Computed values

Compound; Space group; Method; Median optical excitation energy [eV]
RbAlS2; P42/m; HSE06+BSE; 6.603
Hg2GeSe4; #121; MS0; 3.750